Simulation summary

* Ba2CrNbO6 [Fm-3m]: PBEsol (remark: not the ground state) unit-cell volume (Z = 4) 509.5 Å³
* PtPdMgLi [F-43m]: r2SCAN unit-cell volume (Z = 4) 227.8 Å³
* Ga3N2P [R32]: r2SCAN+rVV10 unit-cell volume (hexagonal axes) 696.9 Å³, number of formula units Z 6
* Lu4S4TeSe [C2/m]: HSE06 unit-cell volume 546.1 Å³, number of formula units Z 2, volume per atom 27.30 Å³
* BaGdCuO2(BO3) [P4bm]: r2SCAN unit-cell volume (18 atoms) 222.5 Å³, volume per atom 12.36 Å³
* TiRuNi3Ga3 [Amm2]: PBEsol unit-cell volume 201.0 Å³, number of formula units Z 2
* GeSiTe2 [R3m]: r2SCAN unit-cell volume (hexagonal axes) 321.6 Å³, number of formula units Z 3
* AgHCl3 [Pnma]: r2SCAN unit-cell volume (20 atoms) 442.0 Å³, volume per atom 22.10 Å³
* Rh3Mn2As [P-3m1]: r2SCAN unit-cell volume 85.53 Å³, number of atoms in the cell 6
* In2Zn3O6 [R3m]: r2SCAN unit-cell volume (hexagonal axes, 33 atoms) 419.9 Å³
* Tb7P2S6 [Fm-3m]: r2SCAN unit-cell volume (Z = 4) 1392 Å³
* Pd4RhCa5 [P4/mmm]: PBEsol unit-cell volume (10 atoms) 203.6 Å³, volume per atom 20.36 Å³
* Sn2GeC3Si4 [Cm]: MACE-MPA-0 (machine-learned potential) (remark: doubtful: it relaxed to a cell whose proportions differ from the given one's by over 8%) unit-cell volume 322.5 Å³, number of atoms in the cell 20
* ordered SrHf0.5Ti0.5O3 [Amm2]: MACE-MPA-0 (machine-learned potential) unit-cell volume 268.7 Å³, number of atoms in the cell 20
* PdPtRb4C4 [P-3m1]: PBEsol unit-cell volume (Z = 1) 257.6 Å³
* Ti2CN [I41/amd]: r2SCAN unit-cell volume 156.6 Å³, number of atoms in the cell 16